At the r2SCAN+rVV10 with HSE06 band edges level, ErAs(100) [Fm-3m]/ScVO4(110) [I4_1/amd] (remark: this method failed a lab check: a barrier's change between two metals on one substrate; 4f levels left out) shows an electron barrier height of 0.372 eV and a hole barrier height of 3.77 eV.

According to r2SCAN+rVV10 with HSE06 band edges, Pnma Ir3Si4(100) on R-3m CuRhO2(11-20) (remark: this method failed a lab check: a barrier's change between two metals on one substrate) has an electron barrier height of 1.34 eV and a hole barrier height of 0.95 eV.

At the HSE06 level, Pt impurity at the Ni site of the NiSi(010)/Si(001) heterointerface (1.69×10¹⁴ per cm²) (remark: an idealized interface; the same calculation in r2SCAN failed its lab check) shows a ΦBn of 0.69 eV and a Schottky barrier height for holes of 0.46 eV.

At the r2SCAN with HSE06 band edges level, a ScZn12 contact on GaP(110) (remark: this method failed its lab check) shows an electron barrier height of 1.08 eV and a hole barrier height of 1.15 eV.

According to r2SCAN+rVV10 with HSE06 band edges, HoRh(111) [Pm-3m]/RuAl2(001) [Fddd] (remark: this method failed a lab check: a barrier's change between two metals on one substrate; 4f levels left out) has an electron barrier height of 0.97 eV and a hole barrier height of -0.38 eV.

According to r2SCAN+rVV10 with HSE06 band edges, Fm-3m Ag(100) on Pm-3m K3OI(100) (remark: this method failed a lab check: a barrier's change between two metals on one substrate) has an electron barrier height of 0.773 eV and a hole barrier height of 1.58 eV.

According to HSE06, Ge in place of Si at the interface of PtSi(001) on Si(001) (0.84×10¹⁴ per cm²) (remark: an idealized interface; the same calculation in r2SCAN failed its lab check) has a ΦBn of 0.98 eV and a Schottky barrier height for holes of 0.17 eV.

At the r2SCAN+rVV10 with HSE06 band edges level, Mo(100) [Im-3m]/SrSe(100) [Fm-3m] (remark: this method failed a lab check: a barrier's change between two metals on one substrate) shows an electron barrier height of 0.0456 eV and a hole barrier height of 2.89 eV.

According to r2SCAN with HSE06 band edges, PdGa on F-terminated diamond(110) (remark: this method failed its lab check) has an electron barrier height of 1.00 eV and a hole barrier height of 4.30 eV.

At the r2SCAN+rVV10 with HSE06 band edges level, Rh(100) [Fm-3m]/AgTcO4(001) [I4_1/a] (remark: this method failed a lab check: a barrier's change between two metals on one substrate) shows an electron barrier height of 0.222 eV and a hole barrier height of 2.29 eV.

According to HSE06, the interface of CoSi2(110) on Si(110) (remark: an idealized interface; the same calculation in r2SCAN failed its lab check) has a ΦBn of 0.45 eV and a Schottky barrier height for holes of 0.70 eV.

At the r2SCAN with HSE06 band edges level, La2Ni3 on GaN(0001) (remark: this method failed its lab check) shows an electron barrier height of 0.59 eV and a hole barrier height of 2.56 eV.

At the r2SCAN+rVV10 with HSE06 band edges level, Fe(110) [Im-3m]/LaTaO4(100) [P2_1/c] (remark: this method failed a lab check: a barrier's change between two metals on one substrate) shows an electron barrier height of 0.211 eV and a hole barrier height of 4.79 eV.

At the r2SCAN+rVV10 with HSE06 band edges level, Cmcm Pd3S(110) on P-4m2 InGaSb2(112) [zincblende (110)] (remark: this method failed a lab check: a barrier's change between two metals on one substrate) shows an electron barrier height of 0.25 eV and a hole barrier height of -0.13 eV.

According to r2SCAN+rVV10 with HSE06 band edges, Sn(110) [I4_1/amd]/FeSi(110) [P2_13] (remark: this method failed a lab check: a barrier's change between two metals on one substrate) has an electron barrier height of 0.783 eV and a hole barrier height of 0.673 eV.

According to r2SCAN+rVV10 with HSE06 band edges, Ta(110) [Im-3m]/ScAuSn(110) [F-43m] (remark: this method failed a lab check: a barrier's change between two metals on one substrate) has an electron barrier height of 0.239 eV and a hole barrier height of -0.0835 eV.